Simulation summary

I41/amd Sn(101) on Cmcm NiB(010), fit 2 by r²SCAN+rVV10 -> W$_{sep}$ 1.77 J m⁻², shortest nearest-neighbour distance across the interface 2.54 angstrom, contact potential difference Φ(Sn) − Φ(NiB) -0.836 eV
TiSn2 [Fddd] by r2SCAN -> Ti-3d N(E$_F$) per eV per Ti atom 1.23, Sn-5s N(E$_F$) per eV per Sn atom 0.031, Sn-5p N(E$_F$) per eV per Sn atom 0.33
neodymium oxychloride (001)/orthorhombic perovskite barium titanate (100) junction by r²SCAN+rVV10 with HSE06 band edges (remark: 4f levels left out) -> valence band step from BaTiO$_3$ to NdOCl -1.26 eV, conduction band step from BaTiO$_3$ to NdOCl 1.16 eV
SrGd$_2$O$_4$(001)/potassium chloride (100) by r²SCAN+rVV10 -> W$_{sep}$ 0.502 J m⁻², shortest nearest-neighbour distance across the interface 2.75 angstrom, interface dipole barrier 0.986 eV